Computed values

* HgS2SeZn2 (#160): Stillinger-Weber (force field) unit-cell volume (hexagonal axes, 18 atoms) 401.9 Å³
* CuP2Ta6 (#189): DFT-LDA unit-cell volume 137.0 Å³, number of atoms in the cell 9
* BHfN3Zr3 (#221): r²SCAN unit-cell volume (Z = 1) 99.84 Å³, volume per atom 12.48 Å³
* HLaSi (#63): r²SCAN unit-cell volume (Z = 4) 217.9 Å³
* BeGeN40Si29 (#6): r²SCAN unit-cell volume 731.3 Å³, number of atoms in the cell 71
* GaSi3N5 (P21): r²SCAN unit-cell volume 383.0 Å³, number of formula units Z 4, volume per atom 10.64 Å³
* SrEu2NpO6 (C2/m): r²SCAN unit-cell volume (20 atoms) 322.0 Å³, volume per atom 16.10 Å³
* OS5W2 (#139): SOGGA unit-cell volume 360.0 Å³, number of atoms in the cell 16
* As3CoLa2Rh4 (#115): GGA-PBEsol unit-cell volume (10 atoms) 176.5 Å³
* CaGaGePt2 (#107): GGA-PBEsol unit-cell volume (10 atoms) 181.4 Å³
* CdAl4Sb4Se (Cm): TM unit-cell volume (Z = 2) 576.7 Å³
* In2SeTe (#186): rev-vdW-DF2 unit-cell volume 265.4 Å³, number of formula units Z 2
* LiLa2NpS6 (P21/c): r²SCAN unit-cell volume (20 atoms) 471.8 Å³
* Ba3Fe2PbO9 (P-3m1): SevenNet-l3i5 (machine-learned potential) unit-cell volume (15 atoms) 212.8 Å³
* 1T-NiTe2 (P-3m1): rMS-RPBEl unit-cell volume 66.50 Å³, number of formula units Z 1
* Se4TiW (#65): GFN1-xTB (tight binding) unit-cell volume (12 atoms) 256.5 Å³
* ordered In0.5Ga0.5P0.75As0.25 (#25): GGA-PBEsol unit-cell volume 186.3 Å³, number of atoms in the cell 8, volume per atom 23.28 Å³
* Nb3Br8 (R-3m): PET-OMat-S+D3(BJ) (machine-learned potential) unit-cell volume (hexagonal axes, Z = 6) 1710 Å³
* BBe12C5 (#164): r²SCAN unit-cell volume (Z = 1) 124.4 Å³
* ordered Mg0.5Zn0.5 (#221): PET-MAD-S 1.6 (machine-learned potential) unit-cell volume 34.39 Å³, number of atoms in the cell 2, volume per atom 17.19 Å³
* AuPdPtZn (#139): HSE unit-cell volume 243.9 Å³, number of formula units Z 4
* ordered Sn0.25Ge0.625Si0.125 (#39): GFN1-xTB (tight binding) unit-cell volume (32 atoms) 820.7 Å³, volume per atom 25.65 Å³
* Al6GaP4As3 (R3m): GGA-PBEsol unit-cell volume (hexagonal axes, Z = 3) 901.0 Å³
* Ti2IrPtCu2In2 (P-4m2): r²SCAN unit-cell volume (8 atoms) 125.2 Å³